r2SCAN meta-GGA predicts that Ag2Ca5Ga (I4/mcm) has a number of 4d electrons per silver atom in filled states of 9.9, a silver 4d band centre (filled states only, Fermi level at zero) of -5.20 eV, a number of 4s electrons per gallium atom in filled states of 1.7, a gallium 4s band centre (filled states only, Fermi level at zero) of -5.74 eV, a number of 4p electrons per gallium atom in filled states of 3.6 and a gallium 4p band centre (filled states only, Fermi level at zero) of -1.14 eV.
r2SCAN meta-GGA gives C2IrU2 (I4/mmm) a number of 6d electrons per uranium atom in filled states of 2.6, a number of 5f electrons per uranium atom in filled states of 2.7, a uranium 5f band centre (filled states only, Fermi level at zero) of -1.14 eV, a number of 5d electrons per iridium atom in filled states of 7.7, an iridium 5d band centre (filled states only, Fermi level at zero) of -3.16 eV and a number of 2p electrons per carbon atom in filled states of 2.9.
r2SCAN meta-GGA predicts that AlGaPt4 (Cmcm) has a number of 3p electrons per aluminum atom in filled states of 2.1 and an aluminum 3p band centre (filled states only, Fermi level at zero) of -4.88 eV.
r2SCAN meta-GGA predicts that AuCu2Sc8 (C2/m) has a number of 3d electrons per scandium atom in filled states of 1.9, a scandium 3d band centre (filled states only, Fermi level at zero) of -1.16 eV, a number of 3d electrons per copper atom in filled states of 9.7, a copper 3d band centre (filled states only, Fermi level at zero) of -3.28 eV, a number of 5d electrons per gold atom in filled states of 9.5 and a gold 5d band centre (filled states only, Fermi level at zero) of -5.36 eV.
r2SCAN meta-GGA predicts that Ti3Mn2Ga6 (Pmmn) has a number of 3d electrons per titanium atom in filled states of 3.0, a titanium 3d band centre (filled states only, Fermi level at zero) of -1.64 eV, a number of 3d electrons per manganese atom in filled states of 5.7, a manganese 3d band centre (filled states only, Fermi level at zero) of -2.63 eV, a number of 4s electrons per gallium atom in filled states of 1.1 and a gallium 4s band centre (filled states only, Fermi level at zero) of -6.73 eV.
r2SCAN+rVV10 predicts that C18H4F10N2O (P1) has a number of 2p electrons per carbon atom in filled states of 2.4, a barycentre of the filled part of the C 2p band referenced to the valence band edge Ev of -5.98 eV, a number of 1s electrons per hydrogen atom in filled states of 0.7, a barycentre of the filled part of the H 1s band referenced to the valence band edge Ev of -6.78 eV, a number of 2p electrons per oxygen atom in filled states of 4.1 and a barycentre of the filled part of the O 2p band referenced to the valence band edge Ev of -5.95 eV.
r2SCAN meta-GGA predicts that CeN3Np (Pnma) has a number of 5d electrons per cerium atom in filled states of 1.4, a cerium 5d band centre (filled states only, Fermi level at zero) of -3.53 eV, a number of 4f electrons per cerium atom in filled states of 1.1, a cerium 4f band centre (filled states only, Fermi level at zero) of -0.64 eV, a number of 6d electrons per neptunium atom in filled states of 1.8 and a neptunium 6d band centre (filled states only, Fermi level at zero) of -4.14 eV.
r2SCAN meta-GGA predicts that Sc2Ti4Al3N3 (C2/c) has a number of 2p electrons per nitrogen atom in filled states of 4.1 and a nitrogen 2p band centre (filled states only, Fermi level at zero) of -5.21 eV.